compound, space group, case, method, result
ZnNi4, I4/m, "(101)-oriented surface, 8.9 Å thick", r²SCAN, mean nearest-neighbor separation 2.393 angstrom; slab thickness between the outermost nuclei 7.984 angstrom; minimum atomic pair distance r_min 2.347 angstrom
Ga4SrO7, C2/c, "+1.5% uniaxial deformation along [010], cell otherwise fixed", r²SCAN, mean nearest-neighbor separation 1.885 angstrom; d_min(Ga–first shell) 1.806 angstrom; longest Ga–X distance (X = first-shell neighbor) 1.891 angstrom
Ag3Mn, I4/mmm, in the unit cell of MnPd3, GGA-PBEsol, mean nearest-neighbor separation 2.717 angstrom; mean Ag-site bond distance (CN = 12) 2.729 angstrom
CoSe2, Pnnm, in the unit cell of CoTe2, GGA-PBEsol, mean nearest-neighbor separation 2.538 angstrom; mean Se-site bond distance (CN = 3) 2.560 angstrom